Simulation summary

r2SCAN run on La2Ir3PdSb4 in P-4m2 finished: (ρλ)_max (worst transport axis) = 34.6 ×10⁻¹⁶ Ω m²